## CoGa2S4 (I-4), at 300 K
r2SCAN meta-GGA results
cubic forces at classical thermal displacements percent of harmonic: 17
four phonon percent of heat carrying phonons scattering: 6
tunnelling percent of conductivity: 0.00

## Mg-Ti-Ni-Bi compound MgTiNi₂Bi₂ (I4̄2d, No. 122), at T = 300 K
r2SCAN meta-GGA results
cubic forces at classical thermal displacements percent of harmonic: 16
four phonon percent of heat carrying phonons scattering: 5
tunnelling percent of conductivity: 2